Calculated properties

We ran rev-vdW-DF2 on Al3B5N6Sb2 (Pm) and found that its volume of the conventional unit cell (Z = 1) is 208.7 Å³.

We ran r2SCAN on Na₂ZnHfSeS₃ (Cm) and found that its volume of the unit cell is 414.0 Å³ and its number of formula units Z is 2.

We ran PBEsol on Na₂YSbTe₄ (P2/m) and found that its cell volume is 246.6 Å³ and its number of atoms in the cell is 8.

We ran HSE06 on PbHg₃SeTe₃ (R3m) and found that its unit cell volume (hexagonal axes) is 876.4 Å³ and its number of formula units Z is 3.

We ran r2SCAN on Cu2HgGeSeS3 (Cm) and found that its unit-cell volume is 330.9 Å³, its number of atoms in the cell is 16 and its volume per atom is 20.68 Å³.

When Ta₃Ti₂W (Cmmm) is calculated with PET-MAD-S 1.6 (machine-learned potential), the cell volume (Z = 2) is 208.6 Å³.

We ran PBEsol on K₂Li₄LaAcAs₄ (C2/m) and found that its unit-cell volume (Z = 2) is 591.5 Å³ and its volume per atom is 24.65 Å³.

We ran LDA on AgRhSe2 (R-3m) and found that its cell volume V (hexagonal axes) is 222.0 Å³ and its number of formula units Z is 3.

When Ni₇Pd₂ (P-62m) is calculated with PBEsol, the cell volume (9 atoms) is 104.7 Å³ and the volume per atom is 11.63 Å³.

When Ti4AsN3 (P63/mmc) is calculated with r2SCAN, the unit cell volume (16 atoms) is 177.0 Å³.

We ran PET-OMAD-S (machine-learned potential) on YIn₂AlN₄ (Pm) and found that its cell volume (Z = 1) is 116.6 Å³ and its volume per atom is 14.57 Å³.

When Nb2VAu2 (I4/mmm) is calculated with r2SCAN, the cell volume (Z = 2) is 167.9 Å³.

When LiLaCdSb₂ (Pmmm) is calculated with PET-OMat-S (machine-learned potential), the unit cell volume is 133.0 Å³, the number of atoms in the cell is 5 and the volume per atom is 26.59 Å³.

When CsCa₂Nb₃O₁₀ (P4/mmm) is calculated with MACE-MPA-0 (machine-learned potential), the volume of the conventional unit cell is 244.9 Å³, the number of atoms in the cell is 16 and the volume per atom is 15.31 Å³.

We ran r2SCAN+rVV10 on C₈H₂₄Cl₄N₂Pd (P4₂/mnm) and found that its cell volume is 818.2 Å³ and its number of formula units Z is 2.

We ran r2SCAN on LiCuIn2Se2S2 (C2) and found that its unit-cell volume (Z = 2) is 376.8 Å³ and its volume per atom is 23.55 Å³.